DFT results

Formula & Symmetry & Theory & Result \\
\hline
As3Br4PSr8 & R-3m, #166 & r2SCAN+rVV10 & As 4s orbital occupancy per atom 1.8; barycentre of the filled part of the As 4s band referenced to the valence band edge Ev -8.73 eV; As 4p orbital occupancy per atom 5.0; barycentre of the filled part of the As 4p band referenced to the valence band edge Ev -0.62 eV; P 3p orbital occupancy per atom 5.0; barycentre of the filled part of the P 3p band referenced to the valence band edge Ev -0.70 eV \\
TiVNi & P4/nmm & DFT-r2SCAN & Ti 3d orbital occupancy per atom 3.0; occupied Ti 3d band centre relative to EF -1.83 eV; V 3d orbital occupancy per atom 4.0; occupied V 3d band centre relative to EF -1.42 eV; Ni 3d orbital occupancy per atom 8.8; occupied Ni 3d band centre relative to EF -2.04 eV \\
Cl5Cs3I2Sn2 & I4/mmm, #139 & r2SCAN+rVV10 & Cs 5p orbital occupancy per atom 6.0; barycentre of the filled part of the Cs 5p band referenced to the valence band edge Ev -8.75 eV; Sn 5s orbital occupancy per atom 1.9; barycentre of the filled part of the Sn 5s band referenced to the valence band edge Ev -5.80 eV; Sn 5p orbital occupancy per atom 1.5; I 5p orbital occupancy per atom 5.6 \\
Li3PuS6U2 & C2/m, #12 & DFT-r2SCAN & S 3p orbital occupancy per atom 4.7; occupied S 3p band centre relative to EF -3.90 eV \\
AuC2SbTi4 & P-6m2, #187 & DFT-r2SCAN & Ti 3d orbital occupancy per atom 2.8; occupied Ti 3d band centre relative to EF -2.55 eV; Au 5d orbital occupancy per atom 9.6; occupied Au 5d band centre relative to EF -4.68 eV; C 2p orbital occupancy per atom 3.4; occupied C 2p band centre relative to EF -3.59 eV \\
Cr2InKO8 & R-3, #148 & DFT-r2SCAN & Cr 3d orbital occupancy per atom 3.9; barycentre of the filled part of the Cr 3d band referenced to the valence band edge Ev -3.36 eV; O 2p orbital occupancy per atom 4.7; barycentre of the filled part of the O 2p band referenced to the valence band edge Ev -1.80 eV \\
AsP3S2Y6 & C2/m, #12 & DFT-r2SCAN & Y 4d orbital occupancy per atom 2.0; As 4s orbital occupancy per atom 1.5; occupied As 4s band centre relative to EF -11.14 eV; As 4p orbital occupancy per atom 4.0; occupied As 4p band centre relative to EF -2.98 eV; P 3p orbital occupancy per atom 4.0 \\
Cs2Mo3O12Zr & C2/c, #15 & DFT-r2SCAN & O 2p orbital occupancy per atom 4.8; barycentre of the filled part of the O 2p band referenced to the valence band edge Ev -1.70 eV \\
Co4(C2O4)(PO4)2·2H2O & P21/c, #14 & r2SCAN+U+rVV10 & P 3p orbital occupancy per atom 1.0; barycentre of the filled part of the P 3p band referenced to the valence band edge Ev -5.92 eV; O 2p orbital occupancy per atom 5.0; barycentre of the filled part of the O 2p band referenced to the valence band edge Ev -4.08 eV \\
CsPt(SO4)2 & P-1 & DFT-r2SCAN & O 2p orbital occupancy per atom 4.8; barycentre of the filled part of the O 2p band referenced to the valence band edge Ev -3.53 eV \\
rhombohedral CsGeBr3 & R3m & r2SCAN+rVV10 & Cs 5p orbital occupancy per atom 6.0; barycentre of the filled part of the Cs 5p band referenced to the valence band edge Ev -8.74 eV; Ge 4s orbital occupancy per atom 1.9; barycentre of the filled part of the Ge 4s band referenced to the valence band edge Ev -7.23 eV; Ge 4p orbital occupancy per atom 1.8; Br 4p orbital occupancy per atom 5.4 \\
FeVZr & Amm2, #38 & DFT-r2SCAN & Zr 4d orbital occupancy per atom 3.2; occupied Zr 4d band centre relative to EF -1.69 eV; V 3d orbital occupancy per atom 4.0; occupied V 3d band centre relative to EF -1.38 eV; Fe 3d orbital occupancy per atom 6.7; occupied Fe 3d band centre relative to EF -2.51 eV \\
Fr2PtI6 & Fm-3m & r2SCAN+rVV10 & Pt 5d orbital occupancy per atom 8.7; barycentre of the filled part of the Pt 5d band referenced to the valence band edge Ev -3.56 eV; I 5p orbital occupancy per atom 5.3; barycentre of the filled part of the I 5p band referenced to the valence band edge Ev -1.54 eV \\
Ga2InTi3 & P4/mmm, #123 & DFT-r2SCAN & Ti 3d orbital occupancy per atom 3.0; occupied Ti 3d band centre relative to EF -1.43 eV; In 5s orbital occupancy per atom 1.0; occupied In 5s band centre relative to EF -6.42 eV; In 5p orbital occupancy per atom 2.4; occupied In 5p band centre relative to EF -3.28 eV \\
F6Hg3O2Si & P-3m1, #164 & r2SCAN+rVV10 & F 2p orbital occupancy per atom 5.7; barycentre of the filled part of the F 2p band referenced to the valence band edge Ev -2.86 eV \\
AlB6O18Sr6Y & R-3, #148 & DFT-r2SCAN & O 2p orbital occupancy per atom 5.1; barycentre of the filled part of the O 2p band referenced to the valence band edge Ev -2.32 eV \\
Bi2In5Te & Cm, #8 & r2SCAN+rVV10 & In 5s orbital occupancy per atom 1.4; occupied In 5s band centre relative to EF -4.90 eV; In 5p orbital occupancy per atom 1.7; Bi 6s orbital occupancy per atom 1.8; occupied Bi 6s band centre relative to EF -10.78 eV; Bi 6p orbital occupancy per atom 3.1 \\
Al4BaO8Sr & Imm2, #44 & DFT-r2SCAN & Ba 5p orbital occupancy per atom 5.9; barycentre of the filled part of the Ba 5p band referenced to the valence band edge Ev -10.41 eV; Al 3p orbital occupancy per atom 0.7; barycentre of the filled part of the Al 3p band referenced to the valence band edge Ev -2.83 eV; O 2p orbital occupancy per atom 5.3; barycentre of the filled part of the O 2p band referenced to the valence band edge Ev -1.77 eV \\
Ba3CaU2S9 & P-3m1 & r2SCAN+rVV10 & Ba 5p orbital occupancy per atom 6.0; barycentre of the filled part of the Ba 5p band referenced to the valence band edge Ev -13.27 eV; U 6d orbital occupancy per atom 2.9; U 5f orbital occupancy per atom 2.9; barycentre of the filled part of the U 5f band referenced to the valence band edge Ev -1.06 eV; S 3p orbital occupancy per atom 4.8 \\
Ag2AuCa6 & Immm, #71 & DFT-r2SCAN & Ag 4d orbital occupancy per atom 9.9; occupied Ag 4d band centre relative to EF -5.26 eV; Au 5d orbital occupancy per atom 9.9; occupied Au 5d band centre relative to EF -4.34 eV \\
CeO6U2 & Immm, #71 & r2SCAN+U & U 5f orbital occupancy per atom 2.6; occupied U 5f band centre relative to EF -1.52 eV; O 2p orbital occupancy per atom 4.7; occupied O 2p band centre relative to EF -4.14 eV \\
L21 AlCo2Mn & - & DFT-r2SCAN & Co 3d orbital occupancy per atom 8.0; occupied Co 3d band centre relative to EF -1.62 eV; Mn 3d orbital occupancy per atom 5.8; occupied Mn 3d band centre relative to EF -2.12 eV; Al 3p orbital occupancy per atom 2.6; occupied Al 3p band centre relative to EF -3.45 eV \\
C2CuGaMn4 & P-6m2, #187 & DFT-r2SCAN & Ga 4p orbital occupancy per atom 2.4; occupied Ga 4p band centre relative to EF -3.99 eV; C 2p orbital occupancy per atom 3.4; occupied C 2p band centre relative to EF -5.29 eV \\
Cl7Nb3S & P3m1, #156 & r2SCAN+rVV10 & Nb 4d orbital occupancy per atom 3.9; S 3p orbital occupancy per atom 4.3; barycentre of the filled part of the S 3p band referenced to the valence band edge Ev -3.01 eV; Cl 3p orbital occupancy per atom 5.3; barycentre of the filled part of the Cl 3p band referenced to the valence band edge Ev -4.14 eV \\